{"formula": "Al1 Mn1 O8 W2", "sg": "P-1", "xc": "r²SCAN+U shifted to the HSE06 gap", "refractive index for 589 nm light polarised at an angle of 36° to the a-axis": 2.48, "refractive index at 589 nm in a direction 33° from the b axis": 2.65, "589 nm refractive index for polarization 51° off the c-axis": 2.83}
{"formula": "FrKNaSb", "sg": "P-3m1", "xc": "r²SCAN+rVV10 shifted to the HSE06 gap", "ordinary refractive index at 589 nm": 2.89, "refractive index n_c at 589 nm": 3.02}
{"formula": "LiH2C5O4", "sg": "P-1", "xc": "r²SCAN shifted to the HSE06 gap", "589 nm refractive index for polarization 30° off the c-axis": 1.47, "refractive index at 589 nm in a direction 24° from the b axis": 1.90, "refractive index for 589 nm light polarised at an angle of 41° to the a-axis": 1.92}
{"formula": "Ca2 Ir1 Na2 O6", "sg": "C2/m", "xc": "r²SCAN shifted to the HSE06 gap", "refractive index n for 589 nm light polarised almost normal to the a–b plane": 2.18, "refractive index for 589 nm light polarised at an angle of 3° to the a-axis": 2.30, "real part of the refractive index for E ∥ b at 589 nm": 2.44}
{"formula": "2H-copper scandium oxide", "sg": "P63/mmc", "xc": "r²SCAN shifted to the HSE06 gap", "ordinary refractive index at 589 nm": 2.36, "refractive index n_c at 589 nm": 2.16}
{"formula": "Ag3 Cl6 La1", "sg": "R-3", "xc": "r²SCAN+rVV10 shifted to the HSE06 gap", "ordinary refractive index at 589 nm": 1.92, "refractive index n_c at 589 nm": 1.95}
{"formula": "C12H10AgN3O5", "sg": "C2", "xc": "r²SCAN+rVV10 shifted to the HSE06 gap", "589 nm refractive index for polarization 24° off the c-axis": 1.61, "refractive index for 589 nm light polarised at an angle of 25° to the a-axis": 1.93, "real part of the refractive index for E ∥ b at 589 nm": 1.98}
{"formula": "C7H8N2O3S", "sg": "P-1", "xc": "r²SCAN+rVV10 shifted to the HSE06 gap", "refractive index for 589 nm light polarised at an angle of 20° to the a-axis": 1.57, "589 nm refractive index for polarization 29° off the c-axis": 1.91, "refractive index at 589 nm in a direction 49° from the b axis": 1.96}